{"formula": "Bi1 Ca2 Mg1 N1", "sg": "P4/mmm, #123", "xc": "r2SCAN meta-GGA", "unit-cell volume (5 atoms) [Å³]": 106.4}
{"formula": "B19 VPt", "xc": "TM", "unit cell volume (Z = 2) [Å³]": 55.70, "volume per atom [Å³]": 13.93}
{"formula": "α-Sn", "sg": "Fd3̄m, #227", "xc": "DFT-LDA", "volume of the conventional unit cell (8 atoms) [Å³]": 263.6, "volume per atom [Å³]": 32.95}
{"formula": "mercury tantalum oxide (HgTa₂O₆)", "sg": "P4₂/mnm, #136", "xc": "BEEF-vdW", "volume of the conventional unit cell [Å³]": 238.8, "number of atoms in the cell": 18, "volume per atom [Å³]": 13.27}
{"formula": "strontium copper silicide (SrCu₃Si₂)", "sg": "C2/m, #12", "xc": "r2SCAN meta-GGA", "unit cell volume [Å³]": 399.6, "number of atoms in the cell": 24}
{"formula": "cubic BaTiO3", "sg": "Pm-3m", "xc": "PET-MAD-S 1.6+D3(BJ) (machine-learned potential)", "volume of the unit cell [Å³]": 63.07, "number of formula units Z": 1, "volume per atom [Å³]": 12.61}
{"formula": "Cd2 Mg2 S3 Se1", "sg": "P1, #1", "xc": "r2SCAN meta-GGA", "volume of the conventional unit cell (8 atoms) [Å³]": 191.5}
{"formula": "niobium phosphide (NbP)", "sg": "I4₁md, #109", "xc": "DFT (PBEsol)", "unit cell volume [Å³]": 124.4, "number of formula units Z": 4}
{"formula": "Sc-Zr-Au compound ScZr₂Au₂", "sg": "I4/mmm, #139", "xc": "r2SCAN meta-GGA", "cell volume V (Z = 2) [Å³]": 204.3}
{"formula": "Cd1 Cs2 O7 P2", "sg": "Pnma, #62", "xc": "r2SCAN meta-GGA", "volume of the unit cell (Z = 4) [Å³]": 907.7}
{"formula": "Y-V-Ni compound YVNi", "sg": "P4̄m2, #115", "xc": "r2SCAN meta-GGA", "unit-cell volume [Å³]": 207.8, "number of atoms in the cell": 12}
{"formula": "lithium bismuth oxide (LiBiO₃)", "sg": "Pccn, #56", "xc": "HSE06 hybrid DFT", "volume of the conventional unit cell (40 atoms) [Å³]": 465.2}
{"formula": "W-Mo-Pt compound WMo₂Pt", "sg": "P4/mmm, #123", "xc": "rev-vdW-DF2", "cell volume (4 atoms) [Å³]": 62.22, "volume per atom [Å³]": 15.56}
{"formula": "Lu2(CN2)Cl4", "sg": "C2/m", "xc": "r2SCAN+D4", "cell volume (18 atoms) [Å³]": 404.8, "volume per atom [Å³]": 22.49}
{"formula": "C5 Ge1 Pb2 Si4", "sg": "Cm, #8", "xc": "DFT-LDA", "remark": "doubtful: a reported test of magnetic order or of stability may not show what is said of it", "unit cell volume (Z = 2) [Å³]": 399.6}
{"formula": "cristobalite-type GeO₂", "sg": "P4₁2₁2, #92", "xc": "DFT (PBEsol)", "cell volume V (12 atoms) [Å³]": 178.2}
{"formula": "O4 Si1 Ti1", "sg": "F4̄3m, #216", "xc": "RPBE", "cell volume (Z = 4) [Å³]": 510.4, "volume per atom [Å³]": 21.27}
{"formula": "barium manganese oxide (BaMn₂O₄)", "sg": "Pbcn, #60", "xc": "r2SCAN+U", "volume of the conventional unit cell [Å³]": 399.0, "number of formula units Z": 4}
{"formula": "Ti3AlGe", "sg": "Pm-3m", "xc": "PET-MAD-S 1.6 (machine-learned potential)", "unit cell volume [Å³]": 101.2, "number of formula units Z": 1, "volume per atom [Å³]": 20.24}
{"formula": "gold zinc tin telluride (Au₂ZnSnTe₄)", "sg": "I4̄, #82", "xc": "DFT (PBEsol)", "cell volume V (16 atoms) [Å³]": 492.6}
{"formula": "zinc molybdenum oxide (Zn₂MoO₄)", "sg": "Imm2, #44", "xc": "r2SCAN+D4", "unit cell volume (Z = 4) [Å³]": 304.9}
{"formula": "NbMn3Os2", "sg": "C2/m", "xc": "r2SCAN meta-GGA", "conventional cell volume [Å³]": 175.4, "number of atoms in the cell": 12}
{"formula": "B1 K1 O2", "sg": "R3̄c, #167", "xc": "r2SCAN+rVV10", "unit cell volume (hexagonal axes, Z = 18) [Å³]": 989.3}
{"formula": "Rb-Sn-Bi compound Rb₂SnBi", "sg": "Pbcm, #57", "xc": "r2SCAN+rVV10", "cell volume (16 atoms) [Å³]": 636.5, "volume per atom [Å³]": 39.78}